DFT results

Compound, Space group, Functional, Remark, Result
Ti₂TaSe₆, C2/m, PBEsol+DMFT, -, electronic heat capacity coefficient γ 10.179 mJ/(mol K²)
SnIrLa, Pnma, DFT-r2SCAN, -, energy above hull 15 meV/atom; cohesive energy 5.64 eV/atom; states at Fermi level 0.53 per eV per atom; unenhanced Sommerfeld coefficient 3.75 mJ/(mol K²); density 10.71 g/cm³; formation energy with spin-orbit coupling -0.856 eV/atom
Mg3La4Co2, P2/m, PBEsol+DMFT, -, electronic heat capacity coefficient γ 23.778 mJ/(mol K²)
Sc3IrO6, R-3, "r2SCAN, harmonic", -, ratio of the lowest phonon gap's upper edge to its lower (1 if there is no gap) by r2SCAN 1; zero-point energy by r2SCAN 69.2 meV per atom; vibrational entropy at 298 K by r2SCAN 171 J/(mol K)
ordered SbTe₀.₅Se₂.₅, Cmcm, r2SCAN+rVV10, -, energy above hull 125 meV/atom; cohesive energy 2.76 eV/atom; states at Fermi level 0.16 per eV per atom; unenhanced Sommerfeld coefficient 1.52 mJ/(mol K²); density 5.01 g/cm³; formation energy with spin-orbit coupling -0.053 eV/atom
Ga₅Zn₃Ba₂, P4̄m2, DFT-r2SCAN, -, energy above hull 34 meV/atom; cohesive energy 2.67 eV/atom; states at Fermi level 0.40 per eV per atom; unenhanced Sommerfeld coefficient 9.4 mJ/(mol K²); density 6.18 g/cm³
MgPdSn4, I4/mcm, DFT-r2SCAN, -, energy above hull 141 meV/atom; cohesive energy 3.28 eV/atom; states at Fermi level 0.39 per eV per atom; unenhanced Sommerfeld coefficient 5.58 mJ/(mol K²); density 7.13 g/cm³; formation energy with spin-orbit coupling -0.129 eV/atom
PdY₃Ba, Pm3̄m, DFT-r2SCAN, -, lowest optical phonon at the zone centre (negative if imaginary) 26.97 cm⁻¹; mean linear thermal expansion coefficient at 300 K 7.043 10⁻⁶/K; mean Grüneisen parameter at 300 K 0.767; heat capacity at constant pressure at 300 K 127.25 J/(mol K); entropy at 298.15 K 247.50 J/(mol K)
LaSc2MgPd4, R-3m, DFT-r2SCAN, -, energy above hull 58 meV/atom; cohesive energy 4.56 eV/atom; states at Fermi level 0.66 per eV per atom; unenhanced Sommerfeld coefficient 12.40 mJ/(mol K²); density 7.11 g/cm³
NbMn4Pt, F-43m, DFT-r2SCAN, -, energy above hull 201 meV/atom; cohesive energy 4.30 eV/atom; states at Fermi level 0.84 per eV per atom; unenhanced Sommerfeld coefficient 11.94 mJ/(mol K²); density 10.1 g/cm³; formation energy with spin-orbit coupling -0.130 eV/atom
Al₁₉B₃₁Zr₅₀ metallic glass, -, DFT-r2SCAN, a learned potential made the glass, vibrational entropy at 300 K 3.02 k_B per atom; zero-point energy 52.9 meV/atom
"a-SiAlOxNy (Si:Al = 79:21, O:N = 40:60)", -, r2SCAN+rVV10, a learned potential made the glass, vibrational entropy at 300 K 1.35 k_B per atom; zero-point energy 106 meV/atom